Calculated properties

intermetallic ZrVAl [Imma]; DFT (r2SCAN); enthalpy of formation -0.35 eV per atom
BaPd2Ga [R-3m]; DFT (r2SCAN); enthalpy of formation -0.72 eV per atom
PtCuZn6 [R-3m]; DFT (r2SCAN); enthalpy of formation -0.19 eV per atom
Sr3MgIn2 [P4/mmm]; SG4; enthalpy of formation -0.30 eV per atom
SrAl$_2$Ga$_2$S$_7$ (strontium aluminum gallium sulfide) [P$\bar{1}$]; optPBE-vdW (remark: doubtful: it includes the strain energy of another functional's geometry); enthalpy of formation -1.25 eV per atom
Mg$_2$GaGe (magnesium gallium germanide) [Amm2]; hybrid DFT (HSE06) (remark: doubtful: it includes the strain energy of another functional's geometry); enthalpy of formation -0.17 eV per atom
Sn$_6$Te$_5$ (tin telluride) [C2/m]; MS0 (remark: doubtful: it includes the strain energy of another functional's geometry); enthalpy of formation -0.09 eV per atom
NaOH·4H$_2$O [P2$_1$2$_1$2$_1$]; r²SCAN+rVV10; enthalpy of formation -1.17 eV per atom